Simulation summary

With r²SCAN, we obtain for hexagonal HfMoN2 in P63/mmc a cell volume V of 87.20 Å³, a number of formula units Z of 2 and a volume per atom of 10.90 Å³.